DFT results

formula	space group	method	remark	result
Sn2LaBaO6	Fm-3m	DFT-LDA	-	unit cell volume (Z = 4) 557.1 Å³
C6H12O6	P21	r2SCAN+rVV10	-	conventional cell volume 353.3 Å³; number of formula units Z 2
Ga5P3As2	R3m	GGA-PBE	-	cell volume V (hexagonal axes) 658.8 Å³; number of formula units Z 3
OsReSi4	Cm	r²SCAN	-	unit cell volume (12 atoms) 172.6 Å³
CdSnS2	P-6m2	rev-vdW-DF2	-	cell volume V 246.9 Å³; number of atoms in the cell 8
Zn2Mg2TeS3	Cm	HSE	-	cell volume 376.5 Å³; number of formula units Z 2
RuNbP	Pnma	MACE-MPA-0 (machine-learned potential)	-	cell volume 172.0 Å³; number of atoms in the cell 12
WMoO6	P4mm	PET-OMat-S (machine-learned potential)	-	volume of the unit cell 114.4 Å³; number of formula units Z 1
RhFeZr2	Fm-3m	r²SCAN	-	unit cell volume 274.7 Å³; number of formula units Z 4
Ga3Os	P42/mnm	GGA-PBEsol	-	unit cell volume 282.6 Å³; number of formula units Z 4
AgYCaTe3	Cmcm	r2SCAN+D3(BJ)-ATM	-	volume of the conventional unit cell (Z = 4) 702.9 Å³
Ir3Mg	Imm2	r²SCAN	-	cell volume (Z = 2) 115.1 Å³; volume per atom 14.39 Å³
IrNiBa2O6	Fm-3m	r2SCAN+U	-	volume of the conventional unit cell 522.8 Å³; number of atoms in the cell 40
Ag2AuPt	R3m	GGA-PBEsol	-	unit cell volume (hexagonal axes) 194.0 Å³; number of formula units Z 3
Al2Co3Nb	P4/mmm	r²SCAN	-	unit cell volume 72.63 Å³; number of atoms in the cell 6
FeOsLa2Si4	Pm	r²SCAN	-	unit cell volume 149.6 Å³; number of atoms in the cell 8
Fe2Sc2CP2	C2/m	r²SCAN	-	unit cell volume 183.4 Å³; number of formula units Z 2
ordered Na0.5Li0.5MgZnAlTe4	P-4	r²SCAN	-	conventional cell volume (16 atoms) 505.0 Å³
Cr4NbTi	F-43m	GGA-PBEsol	-	unit-cell volume 317.6 Å³; number of atoms in the cell 24; volume per atom 13.23 Å³
Sn3Ru4Mn	I4/mmm	MACE-MPA-0 (machine-learned potential)	-	unit-cell volume 255.0 Å³; number of atoms in the cell 16
SnNi3	I4/mmm	WC	-	cell volume (Z = 2) 101.6 Å³
Mg2Y3In	P-3m1	SOGGA	-	volume of the conventional unit cell 155.4 Å³; number of atoms in the cell 6
SnGeSi4N8	Pm	GGA-PBEsol	-	unit cell volume 162.7 Å³; number of formula units Z 1
fcc Li	-	SCAN	-	unit cell volume (4 atoms) 83.49 Å³
Cd2Zn2SSe2Te	Amm2	Stillinger-Weber (force field)	-	unit cell volume 413.4 Å³; number of formula units Z 2; volume per atom 25.84 Å³
NiCo10Mn	Pmm2	GGA-PBEsol	doubtful	conventional cell volume (12 atoms) 123.5 Å³
HfTiGe2O8	I-4	PET-MAD-S 1.6 (machine-learned potential)	-	volume of the conventional unit cell 237.4 Å³; number of formula units Z 2; volume per atom 9.894 Å³
Mo3Sr4O10	I4/mmm	r²SCAN	-	cell volume V 451.5 Å³; number of formula units Z 2
HfLaCsO4	Pnma	HSEsol	-	conventional cell volume 450.2 Å³; number of atoms in the cell 28
Pb5S3Se2	C2/m	r²SCAN	-	cell volume 555.2 Å³; number of formula units Z 2
ordered In0.5GaAl0.5O3	Cm	GGA-PBEsol	-	unit cell volume 221.4 Å³; number of atoms in the cell 20
Bi3SbO2S4	Cm	r²SCAN	-	volume of the conventional unit cell (20 atoms) 455.6 Å³